Computed values

| formula | space group | theory | maximum phonon energy [meV] |
|---|---|---|---|
| V4Al3 | I4/mmm | r²SCAN | 48 |